r²SCAN gives HfCrGe (space group Pnma) a mean net atomic charge of Hf from Bader analysis of 1.39 e, a mean net atomic charge of Cr from Bader analysis of 0.31 e and a mean net atomic charge of Ge from Bader analysis of -1.69 e. r2SCAN+rVV10 gives In2SiF8 (space group C2/m) a slope of Eg versus pressure of 15.6 meV/GPa, a computed dE_g/d ln V of -0.71 eV, a computed dE_g^dir/d ln V of -1.53 eV and a bulk modulus of 45.9 GPa.